Calculated properties

At the DFT-PBE level, rutile hafnium(IV) oxide [P42/mnm] shows a unit cell volume of 75.17 Å³ and a number of atoms in the cell of 6. According to DFT (r2SCAN), trigonal Ca9P [P-3m1] has a volume of the conventional unit cell (10 atoms) of 412.8 Å³. According to DFT (r2SCAN), Sr2Sn4Sb3As [Cm] has a unit cell volume of 632.3 Å³, a number of formula units Z of 2 and a volume per atom of 31.61 Å³. According to r2SCAN+rVV10, α-quartz silicon(IV) oxide [P3221] has a cell volume V (9 atoms) of 110.4 Å³. According to RPBE, trigonal C6GeSi5 [P31m] has a unit cell volume (12 atoms) of 132.1 Å³. At the r2SCAN+U level, monoclinic Ce2Cl6K [C2/c] shows a volume of the conventional unit cell (36 atoms) of 1198 Å³. At the PET-OMat-S (machine-learned potential) level, orthorhombic Ge6Nb2Ta [C222] shows a conventional cell volume of 296.6 Å³, a number of formula units Z of 2 and a volume per atom of 16.48 Å³. At the r2SCAN+SOC level, tetragonal Ge2RuTi2 [P4/mbm] shows a cell volume of 154.0 Å³ and a number of formula units Z of 2. According to DFT-PBEsol, hexagonal Ti2Zn [P-62m] has a conventional cell volume of 93.85 Å³ and a number of formula units Z of 2. According to SevenNet-l3i5 (machine-learned potential), Ir3RuCu2 [P4mm] has a unit cell volume of 83.18 Å³ and a number of atoms in the cell of 6. At the DFT (LDA) level, cubic GaSc3 [Pm-3m] shows a volume of the unit cell (4 atoms) of 77.32 Å³. According to MACE-MPA-0 (machine-learned potential), NaMgBiI6 [P312] has a volume of the conventional unit cell of 376.5 Å³ and a number of formula units Z of 1.